Computed values

| Compound | Space group | Theory | States at Fermi level with spin-orbit coupling [per eV per atom] |
|---|---|---|---|
| Ga4AuIrSc2 | Amm2, orthorhombic | DFT-r2SCAN | 0.36 |
| SnAuMg2La | I4mm, tetragonal | DFT-r2SCAN | 0.38 |
| HfNb2Te4Se2 | P3m1 | r2SCAN+rVV10 | 0.27 |
| Bi9Sb | Cm | r2SCAN+rVV10 | 0.03 |
| SrMgAu11 | C2/m | DFT-r2SCAN | 0.25 |
| Zn2Au5 | Ibam, orthorhombic | DFT-r2SCAN | 0.24 |
| Sc3Ir4In | R-3m | DFT-r2SCAN | 0.03 |